Simulation summary

crystal & space group & theory & mean atomic volume of the MLFF-optimized structure [Å³/atom] & formation energy from a machine learning potential at its own optimized geometries [eV atom⁻¹] & ΔE_MLIP vs. competing phases (all phases MLIP-relaxed) [meV/atom] \\
\hline
LaYNiTe3 & Cmcm & the learned potential PET-OMATPES, at its own relaxed structure and not DFT's & 27.72 & -1.399 & 113 \\
Sr2Zn2SiN4 & Ibam, #72 & the learned potential PET-MAD, at its own relaxed structure and not DFT's & 19.82 & -0.745 & 122 \\
BaNi2Cu2Au2ZnSn2 & Cm, #8 & the learned potential PET-OMATPES, at its own relaxed structure and not DFT's & 19.11 & -0.350 & 48 \\